First-principles data

r2SCAN+rVV10 predicts that lanthanum oxytelluride (La<sub>2</sub>O<sub>2</sub>Te) (I4/mmm, #139) has a unit cell volume of 221.2 Å³, a number of formula units Z of 2 and a volume per atom of 22.12 Å³.
DFT-r2SCAN gives ZnAgAsO<sub>4</sub> (I-4, #82) a unit cell volume of 203.8 Å³, a number of formula units Z of 2 and a volume per atom of 14.56 Å³.
DFT-PBEsol gives Fe6GeGa (P-6m2) a unit cell volume of 92.03 Å³, a number of formula units Z of 1 and a volume per atom of 11.50 Å³.
DFT-PBE predicts that MnZr<sub>4</sub>As (P4/mcc, #124) has a unit cell volume (Z = 2) of 237.5 Å³.
DFT-r2SCAN gives MgSnI4 (Imma) a unit cell volume (Z = 4) of 973.7 Å³.
DFT-r2SCAN gives NiMoSi (Cmcm, #63) a unit cell volume (Z = 8) of 291.4 Å³.
SevenNet-0 (machine-learned potential) gives rubidium hexachloroplumbate (Rb<sub>2</sub>PbCl<sub>6</sub>) (Fm-3m, #225) a unit cell volume (36 atoms) of 1177 Å³.
DFT-r2SCAN gives NdRbS<sub>2</sub> (R-3m, #166) a unit cell volume (hexagonal axes, Z = 3) of 354.5 Å³.
DFT-PBEsol gives ordered In<sub>0.25</sub>Al<sub>0.75</sub>Sb (Pmm2, #25) a unit cell volume (8 atoms) of 243.3 Å³.
DFT-r2SCAN predicts that In<sub>6</sub>Mg<sub>6</sub>Sr (Immm, #71) has a unit cell volume (26 atoms) of 636.2 Å³ and a volume per atom of 24.47 Å³.
DFT-r2SCAN gives Ba2Au (Fm-3m) a unit cell volume of 498.7 Å³, a number of atoms in the cell of 12 and a volume per atom of 41.56 Å³.
DFT-PBEsol predicts that Hg<sub>2</sub>PdK<sub>2</sub>Cl<sub>8</sub> (C2/m, #12) has a unit cell volume (Z = 2) of 676.5 Å³ and a volume per atom of 26.02 Å³.
B3LYP gives rutile-type magnesium hydride a unit cell volume of 60.90 Å³, a number of formula units Z of 2 and a volume per atom of 10.15 Å³.
DFT-PBEsol gives ScAgSe2 (P2/m) a unit cell volume of 182.7 Å³, a number of atoms in the cell of 8 and a volume per atom of 22.84 Å³.
DFT-r2SCAN gives GaZn<sub>2</sub>Ti<sub>9</sub> (P4/mmm, #123) a unit cell volume of 193.8 Å³, a number of formula units Z of 1 and a volume per atom of 16.15 Å³.
HSE06+D3(BJ) gives PAt<sub>3</sub> (R-3, #148) a unit cell volume (hexagonal axes) of 882.8 Å³, a number of atoms in the cell of 24 and a volume per atom of 36.78 Å³.
r2SCAN+D3(BJ) predicts that Hf<sub>2</sub>TiS<sub>5</sub>Se (Cm, #8) has a unit cell volume of 390.2 Å³ and a number of formula units Z of 2.
SOGGA gives TaPd2 (Cmcm) a unit cell volume (12 atoms) of 184.3 Å³.
DFT-r2SCAN gives Li<sub>2</sub>NaBO<sub>3</sub> (P2<sub>1</sub>/c, #14) a unit cell volume (Z = 8) of 539.3 Å³ and a volume per atom of 9.630 Å³.
DFT-r2SCAN predicts that Ba2As (P-3m1) has a unit cell volume of 162.2 Å³, a number of atoms in the cell of 3 and a volume per atom of 54.06 Å³.
DFT-PBEsol predicts that Na<sub>2</sub>HCl (R-3m, #166) has a unit cell volume (hexagonal axes, Z = 3) of 217.8 Å³.
DFT-r2SCAN predicts that Ba8CuAu3 (C2/m) has a unit cell volume (24 atoms) of 1000 Å³.
DFT-PBEsol predicts that GeTaCSn (P3m1, #156) has a unit cell volume (4 atoms) of 71.91 Å³.
DFT-r2SCAN predicts that monoclinic Pb₂CoWO₆ (lead cobalt tungsten oxide) (C2/m) has a unit cell volume (20 atoms) of 252.8 Å³.